Computed values

| formula | symmetry | system | functional | remark | work function [eV] |
|---|---|---|---|---|---|
| (112̄0)-oriented rhombohedral CoCu₃Pt₃ surface | #160 | thickness t = 6.6 Å | LDA | - | 5.00 |
| Nb3Mo7 | C2/m | (100) surface | r2SCAN+rVV10 | - | 3.97 |
| (010)-oriented orthorhombic Fe₃Mn₅ surface | #65 | top layer MnFe₃, then 4 Mn | r²SCAN | - | 4.45 |
| (110)-oriented orthorhombic B₂Fe₅Ir surface | #38 | - | r²SCAN | - | 5.00 |
| W4Rh5Zn | P4/mmm | (101) surface, 5.4 Å film | AM05 | - | 4.03 |
| (013)-oriented orthorhombic HfReW surface | #74 | - | r²SCAN | - | 4.14 |
| (101)-oriented orthorhombic CoGe surface | #62 | top layer Ge, then Ge and 2 Co | r²SCAN | - | 5.00 |
| (100)-oriented monoclinic Ag₃Al surface | #12 | thickness t = 4.0 Å | HSE06 | doubtful | 4.26 |
| (311̄)-oriented monoclinic C₃U₂V₂ surface | #12 | - | r²SCAN | - | 3.22 |
| (101̄1)-oriented hexagonal Mg₂Ni surface | - | without spin polarization | r²SCAN | - | 3.66 |
| (011)-oriented orthorhombic perovskite EuNbO₃ surface | - | top layer a half-occupied layer of Nb, then O | r²SCAN | - | 3.00 |
| (112̄0)-oriented trigonal GaMnRh surface | #156 | - | r²SCAN | - | 4.55 |